DFT results

Compound; Space group; Case; Functional; Remark; Result; expt.
ZnSc4N3; P63/mmc; -; DFT (r2SCAN); -; "energy above the convex hull 68 meV per atom; cohesion energy 5.66 eV per atom; DOS at EF 0.38 per eV per atom; γ_band 7.20 mJ/(mol K²); density 4.39 g/cc"; -
C15 CaPd2; -; -; DFT (r2SCAN); -; "S_vib(50 K) 13.8 J/(mol K); S_vib(100 K) 42.3 J/(mol K); S_vib(200 K) 85.5 J/(mol K); S_vib(298 K) 113.4 J/(mol K); S_vib(600 K) 164.7 J/(mol K); S_vib(1000 K) 202.5 J/(mol K)"; -
Nb3WSe2S6; Imm2, no. 44; -; r2SCAN+rVV10; -; "energy above the convex hull 29 meV per atom; cohesion energy 5.46 eV per atom; DOS at EF 0.30 per eV per atom; γ_band 8.6 mJ/(mol K²); density 5.67 g/cc; formation enthalpy with spin-orbit coupling -1.069 eV per atom"; -
magnesium titanium tantalum oxide MgTi2TaO6; R3, no. 146; ε_biax = +0.8% in the (0001) plane; PBEsol+DMFT; -; γ 26.92 mJ/(mol K²); -
ScAgSn; F-43m; -; DFT (r2SCAN); -; "energy above the convex hull 21 meV per atom; cohesion energy 3.86 eV per atom; DOS at EF 0.12 per eV per atom; γ_band 0.87 mJ/(mol K²); density 6.63 g/cc; formation enthalpy with spin-orbit coupling -0.480 eV per atom"; -
Ca2Ag5Au4 intermetallic; Fmmm, no. 69; -; DFT (r2SCAN); -; "energy above the convex hull 97 meV per atom; cohesion energy 3.25 eV per atom; DOS at EF 0.30 per eV per atom; γ_band 7.8 mJ/(mol K²); density 9.85 g/cc; formation enthalpy with spin-orbit coupling -0.318 eV per atom"; -
Ni3S; Cmcm; -; PBEsol+DMFT; -; γ 12.728 mJ/(mol K²); -
PtAgAu6 intermetallic; P4/mmm, no. 123; -; DFT (r2SCAN); -; "energy above the convex hull 10 meV per atom; cohesion energy 3.66 eV per atom; DOS at EF 0.26 per eV per atom; γ_band 4.96 mJ/(mol K²); density 17.95 g/cc; formation enthalpy with spin-orbit coupling -0.019 eV per atom"; -
Pd3Ni5; P4/mmm; -; PBEsol+DMFT; -; γ 178.56 mJ/(mol K²); -
ZrRhPd2 intermetallic; P4/mmm, no. 123; -; DFT (r2SCAN); -; "energy above the convex hull 28 meV per atom; cohesion energy 5.62 eV per atom; DOS at EF 0.71 per eV per atom; γ_band 6.68 mJ/(mol K²); density 10.76 g/cc"; -
hafnium niobium germanide Hf15NbGe16; Cm, no. 8; -; a learned potential, quasi-harmonic to first order, at constant pressure, without any electrons' part, on a structure that the potential relaxed and DFT didn't; -; molar heat capacity Cp at 300 K using a machine-learning force field 765 J/(mol K); -
YGeSe; I4/mmm, no. 139; -; DFT (r2SCAN); -; "energy above the convex hull 120 meV per atom; cohesion energy 4.86 eV per atom; DOS at EF 0.33 per eV per atom; γ_band 2.34 mJ/(mol K²); density 5.88 g/cc"; -
Y2Cu4AgGa3 intermetallic; P-4m2, no. 115; -; DFT (r2SCAN); -; "energy above the convex hull 56 meV per atom; cohesion energy 3.89 eV per atom; DOS at EF 0.55 per eV per atom; γ_band 12.9 mJ/(mol K²); density 7.22 g/cc"; -
Mn2Au3Al3 intermetallic; P63/mcm, no. 193; -; DFT (r2SCAN); -; "energy above the convex hull 64 meV per atom; cohesion energy 3.80 eV per atom; DOS at EF 0.27 per eV per atom; γ_band 5.20 mJ/(mol K²); density 9.42 g/cc; formation enthalpy with spin-orbit coupling -0.388 eV per atom"; -
LaCoTeO6; P6322; -; first-order quasi-harmonic phonons in HSE06 (with r2SCAN's k-mesh correction); -; "average linear thermal expansion coefficient at 300 K (HSE06) 4.1 10⁻⁶/K; HSE06 average coefficient of linear thermal expansion between 300 and 1000 K 5.3 10⁻⁶/K; HSE06-calculated mean Grüneisen constant at 300 K 0.81; HSE06-calculated thermal pressure slope αV·KT at 300 K 1.88 MPa/K; Reuss bulk modulus BR at 300 K (HSE06) 152.1 GPa; Cp(300 K) from HSE06 162.0 J/(mol K)"; -
EuCdBi2 intermetallic; I4/mmm, no. 139; -; r2SCAN+rVV10; -; "energy above the convex hull 0.0 meV per atom; cohesion energy 2.81 eV per atom; DOS at EF 0.42 per eV per atom; γ_band 3.92 mJ/(mol K²); density 9.71 g/cc; formation enthalpy with spin-orbit coupling -0.590 eV per atom"; -
ThNi5; P6/mmm; -; PBEsol+DMFT at 600 K with a fixed double counting; -; "percentage of magnetic-ion-derived states at the poorer edge of the DMFT gap Eg, reported as 0 if Eg is zero or set by a wide band 0.00 %; electronic heat capacity coefficient by DMFT 34.8 mJ/(mol K²)"; Sommerfeld coefficient 38.28 mJ/(mol K²) (Haucke compound, polycrystal, low-temperature calorimetry)
trirutile ZnTa2O6; -; -; DFT (r2SCAN); -; "heat capacity at constant volume (50 K) 30.6 J/(mol K); heat capacity at constant volume (100 K) 73.8 J/(mol K); heat capacity at constant volume (200 K) 137.7 J/(mol K); heat capacity at constant volume (298 K) 171.9 J/(mol K); heat capacity at constant volume (600 K) 207.9 J/(mol K); heat capacity at constant volume (1000 K) 217.8 J/(mol K)"; -
Ti6Ru4CuRh; I4/mmm; -; PBEsol+DMFT; -; γ 16.86 mJ/(mol K²); -
amorphous Si15Te50S35; -; -; r2SCAN+rVV10; "a learned potential made the glass; the alloy has partly unmixed"; "S_vib(300 K) 4.75 k_B per atom; ZPVE 34.7 meV per atom"; -
Ba2Pt4GeAs3; P-4m2; -; DFT (r2SCAN); -; "energy above the convex hull 90 meV per atom; cohesion energy 4.75 eV per atom; DOS at EF 0.55 per eV per atom; γ_band 12.9 mJ/(mol K²); density 10.68 g/cc; formation enthalpy with spin-orbit coupling -0.802 eV per atom"; -
Sc5As4Se; I4/m, no. 87; -; r2SCAN+rVV10, harmonic; -; "first phonon band gap edge ratio from r2SCAN (upper/lower, 1 when there is no gap) 1; zero-point vibrational energy (ZPVE) from the r2SCAN meta-GGA 34.9 meV per atom; harmonic vibrational entropy at 298 K from r2SCAN 297 J/(mol K)"; -
chromium cobalt zinc carbide CrCo2ZnC; P4/mmm, no. 123; -; DFT (r2SCAN); -; "energy above the convex hull 111 meV per atom; cohesion energy 4.33 eV per atom; DOS at EF 0.69 per eV per atom; γ_band 8.10 mJ/(mol K²); density 7.52 g/cc"; -
Mg3Pt12In intermetallic; P4/mmm, no. 123; -; DFT (r2SCAN); -; "energy above the convex hull 2 meV per atom; cohesion energy 5.31 eV per atom; DOS at EF 0.86 per eV per atom; γ_band 32.5 mJ/(mol K²); density 17.03 g/cc; formation enthalpy with spin-orbit coupling -0.544 eV per atom"; -
Ti5Al4; P63/mcm; on the lattice of Zr5Al4; PBEsol+DMFT; -; γ 44.649 mJ/(mol K²); -
Ca5PdPt2 intermetallic; I4/mcm, no. 140; -; DFT (r2SCAN); -; "energy above the convex hull 7 meV per atom; cohesion energy 4.01 eV per atom; DOS at EF 0.37 per eV per atom; γ_band 7.04 mJ/(mol K²); density 5.61 g/cc; formation enthalpy with spin-orbit coupling -0.750 eV per atom"; -
SrRu2B2; I4/mmm; -; DFT (r2SCAN); -; "energy above the convex hull 0.0 meV per atom; cohesion energy 5.76 eV per atom; DOS at EF 0.42 per eV per atom; γ_band 4.95 mJ/(mol K²); density 6.17 g/cc"; -
VTe2; P63mc; at 2 GPa; PBEsol+DMFT; -; γ 13.647 mJ/(mol K²); -
zirconium titanium arsenide ZrTiAs; I4/mmm, no. 139; (100) facet, 3.7 Å thin film; PBEsol+DMFT; -; γ 13.311 mJ/(mol K²); -
Ca2MgIr2 intermetallic; Immm, no. 71; -; DFT (r2SCAN); -; "energy above the convex hull 15 meV per atom; cohesion energy 4.45 eV per atom; DOS at EF 0.51 per eV per atom; γ_band 5.95 mJ/(mol K²); density 7.57 g/cc; formation enthalpy with spin-orbit coupling -0.417 eV per atom"; -
strontium ruthenium copper oxide Sr2RuCuO6; I4/m, no. 87; -; PBEsol+DMFT; -; γ 88.85 mJ/(mol K²); -
Rb2CaP2O6; R-3m, no. 166; -; DFT (r2SCAN); -; "S_vib(50 K) 29 J/(mol K); S_vib(100 K) 85 J/(mol K); S_vib(200 K) 183 J/(mol K); S_vib(298 K) 257 J/(mol K); S_vib(600 K) 415 J/(mol K); S_vib(1000 K) 544 J/(mol K)"; -